Calculated properties

[SevenNet-0 (machine-learned potential)] Ti4NbCo5 (space group P4/mmm): C44 = 21.92 GPa, Poisson's ratio (Hill) = 0.447
[DFT-HSE06] Ba3CaRh2O8 (space group P-3m1): calculated electronic band gap = 1.57 eV
[DFT-r2SCAN] Sc3RhGa3Sn2 (space group P-62m): optical absorption per unit volume of a small spherical particle in water between 400 and 700 nm = 9.9 μm²/μm³, optical absorption per unit volume of a small spherical particle in water between 700 and 1350 nm = 3.3 μm²/μm³
[DFT-r2SCAN] Zr3Te (space group P2_1/m): L* = 77, CIELAB a* = 0.00, b* = 2, C* value in CIELAB color space = 2
[DFT-r2SCAN] Ca3Mg7Sn4 (space group C2/m): density of states at the Fermi level = 0.31 per eV per atom
[r2SCAN+U] Mg3Mn3O4(BO3)2 (space group P1): energy above the ground-state hull = 10 meV atom⁻¹, theoretical density = 3.97 g/cm^3; vs expt.: Mg3Mn3O4(BO3)2 (pinakiolite, C2/m): density = 3.88 g/cm³
[r2SCAN+rVV10] Ca2LaBiN (space group P4/mmm): average interband ε₂ between 800 and 2500 nm = 8.5
[dielectric-dependent PBE0] amorphous AlPO4 on 4H-SiC (remark: a learned potential made the glass): calculated electronic band gap of the insulating layer = 9.065 eV
[r2SCAN+rVV10] silver bismuth selenide (space group P-3m1): shear modulus = 18.5 GPa, Young's modulus = 50.7 GPa, lateral contraction ratio ν = 0.37, theoretical density = 7.96 g/cm^3, bulk modulus (K) = 65.2 GPa, universal anisotropy index (5G_V/G_R + K_V/K_R − 6) = 0.76; vs expt.: AgBiSe2 (room-temperature phase, hexagonal, P-3m1): density = 7.94 g/cm³ (298 K, X-ray)
[DFT-HSE06] a-Si3N4, point defect F_N, average over sites (remark: this method failed its lab check in oxides; a learned potential made the glass; only 2 of 6 sites gave a value): effective U for charge state +1 = -1.86 eV
[r2SCAN+rVV10] BaSnS3 (space group Cmcm): hole eff. mass (a direction) = 0.48 m₀, m_h* along c = 1.8 m₀, hole effective mass along [010] = 3.1 m₀
[DFT-HSE06] YSc2In3Se6 (space group C2/m), (10-1) surface, ending in 2 Se over Se, from the bulk band edges: surface electron affinity = 2.87 eV
[DFT-r2SCAN] Sc10Ga3Bi3 (space group P-62m): minimum Sc–Ga interatomic distance = 2.82 Å, Sc–Sc nearest-neighbor distance = 2.83 Å, minimum Sc–Bi interatomic distance = 2.88 Å
[DFT-r2SCAN] Mn2Fe5Al (space group I4/mmm): incompressibility = 143 GPa
[DFT-PBEsol] SrCu4Sn2 (space group I4/mcm), point defect Ba_Sr, on 1 of 4 sublattice sites: unit-cell edge length a = 8.114 Å, c lattice constant = 7.756 Å, ⟨d_NN⟩ (dopant site, 18-fold coordination) = 3.489 Å, lattice volume change on a per-atom basis = 1.019 %
[DFT-HSE06] KNbWO6 (space group Ima2): calculated minimum direct energy gap = 4.69 eV, calculated band-gap energy (incl. SOC) = 4.57 eV, calculated smallest direct gap including spin–orbit coupling (SOC) = 4.59 eV
[DFT-r2SCAN] KNa11 (space group P6/mmm): principal component of the electric field gradient at the potassium site = 1.76 ×10²¹ V/m², EFG asymmetry parameter η at the K site = 0.00, K NQCC (absolute value) = 2.57 MHz, highest K NQR frequency = 1.28 MHz
[r2SCAN with HSE06's shift] a-Te0.74As0.21Ge0.05 (remark: a learned potential made the glass; this method failed a lab check: Tauc gap, between like materials): calculated optical band gap (Tauc) = 0.603 eV
[DFT-HSE06] lithium borocarbide (space group P6_3/mmc): calculated electronic band gap = 1.62 eV
[r2SCAN+SOC] Ca4Ga2Al (space group R-3m): electronic DOS in a window of about ±0.2 eV centered on the Fermi energy = 0.459 states/eV per atom
[r2SCAN+rVV10] C8H4CaO4 (space group P21/c): electron effective mass parallel to the layers = 16 m₀, n-type DOS effective mass = 9.2 m₀, effective density of states at the conduction band edge at 300 K = 7e+20 cm^-3, spacing of the two lowest CBs = 0.00 eV, hole effective mass m_p* = 12 m₀, hole mass m_h along the layers = 11 m₀
[DFT-r2SCAN] Be2GeSiP4 (space group I-4), hole self-trapping (remark: no self-trapped carrier was found): polaron stabilization energy = 0.00 eV
[DFT-HSE06] CaLa2CoNi (space group Pm): electronic DOS in a window of about ±0.4 eV centered on the Fermi energy = 0.660 states/eV per atom, highest zone-center phonon frequency of the computed cell = 176.8 cm⁻¹
[DFT-r2SCAN] Rb2CeU3O12 (space group R-3m): principal component of the electric field gradient at the rubidium site = -0.064 ×10²¹ V/m², EFG asymmetry parameter η at the Rb site = 0.00, Rb NQCC (absolute value) = 0.207 MHz, highest Rb NQR frequency = 0.104 MHz, principal component of the electric field gradient at the cerium site = 6.95 ×10²¹ V/m², EFG asymmetry parameter η at the Ce site = 0.00